Computed values

When GaAl3P2As2 (space group Amm2) is calculated with r2SCAN, the unit cell volume (16 atoms) is 345.5 Å³ and the volume per atom is 21.60 Å³.

We ran r2SCAN on orthorhombic HfZr3N4 (space group Pmmm) and found that its unit cell volume is 95.42 Å³ and its number of formula units Z is 1.

When triclinic ScGaGeSiO7 (space group P1) is calculated with SevenNet-l3i5 (machine-learned potential), the unit cell volume is 128.3 Å³ and the number of atoms in the cell is 11.

We ran r2SCAN on monoclinic BaTcTeO6 (space group P2/c) and found that its unit cell volume is 281.9 Å³ and its number of atoms in the cell is 18.

We ran vdW-DF-cx on Pt3PdSi2 (space group Cm) and found that its unit cell volume is 186.0 Å³, its number of atoms in the cell is 12 and its volume per atom is 15.50 Å³.

We ran PBEsol on monoclinic Zr2VCo2Cu (space group C2/m) and found that its unit cell volume (Z = 2) is 170.0 Å³.

We ran GFN1-xTB (tight binding) on Ge3Sn6C (space group R3m) and found that its unit cell volume (hexagonal axes, Z = 3) is 776.8 Å³.

When hexagonal Y3AlN2 (space group P63/mmc) is calculated with r2SCAN, the unit cell volume (Z = 2) is 220.9 Å³.

When orthorhombic ZnAlNO (space group Pca21) is calculated with r2SCAN, the unit cell volume is 176.2 Å³ and the number of atoms in the cell is 16.

When CsCl-type cesium auride (space group Pm-3m) is calculated with AM05, the unit cell volume is 75.70 Å³ and the number of atoms in the cell is 2.

We ran r2SCAN+rVV10 on orthorhombic NaIn2I3 (space group Immm) and found that its unit cell volume is 460.9 Å³ and its number of formula units Z is 2.

We ran r2SCAN on monoclinic La(AsF6)F2 (space group C2/c) and found that its unit cell volume is 734.4 Å³ and its number of atoms in the cell is 40.